Simulation summary

Calculations on CuSe2O5 [C2/c, monoclinic] with r²SCAN+U+rVV10 yield a magnetic moment of 0.00 μB per formula unit.
With r²SCAN, we obtain for NiBe3 [Pmma, orthorhombic] a magnetic moment per formula unit of 0.00 μB.
Calculations on Cs2KMoBr4Cl2 [I4/mmm, tetragonal] with DD-r²SCANH (remark: another spin order may be lower) yield a net magnetic moment of 3.0 μB/formula unit.
With r²SCAN, we obtain for LaRhTl5 [P4/mmm, tetragonal] a total magnetic moment of 0.00 μB/formula unit.
With HSE06+D3, we obtain for Bi2Te3 [R-3m, rhombohedral] a total magnetic moment per formula unit of 0.00 μB.
Calculations on Ni3NbO6 [R3] with r²SCAN+U (remark: the magnetic order is undecided) yield a net magnetic moment of 1.0 μB per formula unit.
Calculations on Pb2HfRuO6 [P4/mmm, tetragonal] with HSE06 (remark: another spin order may be lower) yield a total spin moment of 2.00 μB/formula unit.
With r²SCAN, we obtain for Mn2FeTaO6 [R3, rhombohedral] a magnetic moment of 5.0 μB/formula unit.